Computed values

Ge₄La₂MgZn₃ (P4̄m2)
functional: r2SCAN meta-GGA
unsigned quadrupole coupling constant (QCC) of Mg: 3.44 MHz
Mg NQR frequency ν_NQR (highest line): 1.03 MHz

Co₃LaZn₂ (P6/mmm)
functional: r2SCAN meta-GGA
unsigned quadrupole coupling constant (QCC) of Co: 20.3 MHz
Co NQR frequency ν_NQR (highest line): 4.31 MHz
V_zz at the Zn nucleus: -9.39 ×10²¹ V/m²
asymmetry parameter of the electric field gradient at Zn: 0.00
unsigned quadrupole coupling constant (QCC) of Zn: 27.7 MHz
Zn NQR frequency ν_NQR (highest line): 8.31 MHz

La12Ni6In (Im-3)
functional: r2SCAN meta-GGA
unsigned quadrupole coupling constant (QCC) of Ni: 27.1 MHz
Ni NQR frequency ν_NQR (highest line): 14.2 MHz
V_zz at the In nucleus: 0.00 ×10²¹ V/m²

GaMg₂Pd₂Sc (Pmc2₁)
functional: r2SCAN meta-GGA
unsigned quadrupole coupling constant (QCC) of Ga: 8.98 MHz
Ga NQR frequency ν_NQR (highest line): 5.02 MHz

Pt2HfAl (P63/mmc)
functional: r2SCAN meta-GGA
unsigned quadrupole coupling constant (QCC) of Al: 14.7 MHz
Al NQR frequency ν_NQR (highest line): 4.42 MHz

FSbSrZn (P4/nmm)
functional: r2SCAN meta-GGA
unsigned quadrupole coupling constant (QCC) of Zn: 3.83 MHz
Zn NQR frequency ν_NQR (highest line): 1.15 MHz
V_zz at the Sb nucleus: 0.68 ×10²¹ V/m²
asymmetry parameter of the electric field gradient at Sb: 0.00
unsigned quadrupole coupling constant (QCC) of Sb: 8.96 MHz
Sb NQR frequency ν_NQR (highest line): 2.69 MHz

As₂CaSb₂Sr (Pm)
functional: r2SCAN+rVV10
unsigned quadrupole coupling constant (QCC) of Ca: 0.432 MHz
Ca NQR frequency ν_NQR (highest line): 0.085 MHz

CoHfTe₂ (Cmce)
functional: r2SCAN+rVV10
unsigned quadrupole coupling constant (QCC) of Hf: 1953 MHz
Hf NQR frequency ν_NQR (highest line): 416 MHz